First-principles data

crystal, functional, remark, calculated Eg (without band tails) [eV]
amorphous As42Te47.6Se10.4, r2SCAN+D3, a learned potential made the glass, 1.10